Simulation summary

crystal; space group; functional; ε at σ_max in tension [%]; ideal tensile strength in the [001] direction [GPa]
U2PdGa3; P63/mmc; r2SCAN; 12; 11.89